First-principles data

Within PBEsol, MoW<sub>3</sub>O<sub>12</sub> (Pm) is found to have a unit cell volume of 222.8 Å³ and a number of formula units Z of 1.

MgCdHgS<sub>3</sub> (Imm2) was studied in HSE06, where its unit cell volume equals 296.3 Å³ and its number of formula units Z equals 2.